La₀.₈Si₀.₂O₁.₆ on top of ML WS₂ was studied in r²SCAN (remark: a learned potential made the glass; this method failed its lab check), where its insulator density equals 5.597 g/cm³ and its insulator's optical permittivity equals 3.793.
monolayer PtSe2 on Ag(111) was studied in r2SCAN+rVV10, where its unrelaxed work of separation equals 0.886 J/m², its spacing equals 2.56 Å and its work function of the contact equals 4.41 eV.
Ni₃K₂S₄ [Fddd] was studied in r²SCAN, where its mean longitudinal polar phonon equals 16 meV.
Cs2HfCl4Br2 [I4/mmm] was studied in PBEsol, where its formation energy equals -2.0 eV per atom.